Calculated properties

r²SCAN+U run on BaNiF5 (P212121) finished: distance to the convex hull = 0.0 meV/atom, ρ = 5.10 g/cm^3
r²SCAN+rVV10 run on Ba2ScInSe5 (Cmc21) finished: distance to the convex hull = 2 meV/atom, cohesive energy = 4.62 eV atom⁻¹, ρ = 5.33 g/cm^3
r²SCAN+rVV10 run on K2VAs2 (Ibam) finished: distance to the convex hull = 0.0 meV/atom, cohesive energy = 3.24 eV atom⁻¹, ρ = 3.16 g/cm^3
r²SCAN run on Rb2PuO2F4 (C2/m) finished: distance to the convex hull = 0.0 meV/atom, cohesive energy = 4.64 eV atom⁻¹, ρ = 5.42 g/cm^3, formation energy E_f calculated with spin–orbit coupling (SOC) = -3.128 eV atom⁻¹
r²SCAN run on FeGeS (P21/c) finished: distance to the convex hull = 185 meV/atom, cohesive energy = 4.01 eV atom⁻¹, ρ = 6.35 g/cm^3
r²SCAN+rVV10 run on RbTlAgCl3 (P21/m) finished: distance to the convex hull = 56 meV/atom, cohesive energy = 3.06 eV atom⁻¹, ρ = 4.45 g/cm^3, formation energy E_f calculated with spin–orbit coupling (SOC) = -1.313 eV atom⁻¹
r²SCAN run on KTlCdF4 (I4mm) finished: distance to the convex hull = 30 meV/atom, cohesive energy = 3.52 eV atom⁻¹, ρ = 5.57 g/cm^3, formation energy E_f calculated with spin–orbit coupling (SOC) = -2.413 eV atom⁻¹
r²SCAN+rVV10 run on RbMg(NH)(NH2) (Pnma) finished: distance to the convex hull = 0.0 meV/atom, cohesive energy = 3.36 eV atom⁻¹, ρ = 2.71 g/cm^3
r²SCAN+rVV10 run on RbYSe4 (P4/nbm) finished: distance to the convex hull = 0.0 meV/atom, cohesive energy = 4.03 eV atom⁻¹, ρ = 4.89 g/cm^3
r²SCAN run on LiAcO(TeO3) (P21/m) finished: distance to the convex hull = 64 meV/atom, cohesive energy = 4.98 eV atom⁻¹, ρ = 6.52 g/cm^3, formation energy E_f calculated with spin–orbit coupling (SOC) = -2.298 eV atom⁻¹
r²SCAN+rVV10 run on vacancy-ordered double perovskite Cs2TeCl6 finished: distance to the convex hull = 0.0 meV/atom, cohesive energy = 2.94 eV atom⁻¹, ρ = 3.61 g/cm^3, formation energy E_f calculated with spin–orbit coupling (SOC) = -1.608 eV atom⁻¹ [experimental value: density = 3.51 g/cm³ (cubic)]
r²SCAN run on LiDyP4O12 (C2/c) (remark: 4f levels left out) finished: distance to the convex hull = 0.0 meV/atom, ρ = 3.66 g/cm^3 [experimental value: density = 3.642 g/cm³ (single crystal, 298 K, single-crystal X-ray diffraction)]
r²SCAN run on NaCuHfTe2S (Cmcm) finished: distance to the convex hull = 57 meV/atom, cohesive energy = 4.12 eV atom⁻¹, ρ = 6.31 g/cm^3, formation energy E_f calculated with spin–orbit coupling (SOC) = -0.977 eV atom⁻¹
r²SCAN run on Ca2CdP2 (Cmc21) finished: distance to the convex hull = 0.0 meV/atom, cohesive energy = 3.49 eV atom⁻¹, ρ = 3.56 g/cm^3
r²SCAN+U run on KVOF3 (Pnma) finished: distance to the convex hull = 0.0 meV/atom, ρ = 3.05 g/cm^3
r²SCAN+U run on CrNbO4 (I41md) finished: distance to the convex hull = 8 meV/atom, ρ = 5.30 g/cm^3